Calculated properties

- monoclinic Mg₂Sn₂AsP₃ in C2, no. 5: HSE06 HSE06 conduction-band complexity factor 0.9, smallest principal electron effective mass (HSE06) 0.15 mₑ, HSE06 electron effective mass along the heaviest direction 0.16 mₑ, smallest HSE06-calculated vertical energy difference between the electron band and the next band near the CB edge 0.30 eV, assured electron complexity factor (HSE06) 0.9, assured conduction-band density of states effective mass at the HSE06 level 0.15 mₑ